First-principles data

M06-SX predicts that KRbAl2O4 in I-4 (remark: doubtful: it includes the strain energy of another functional's geometry) has a ΔH_mix relative to RbAlO2 (I-42d) and KAlO2 (I-42d) of 6.625 meV per atom.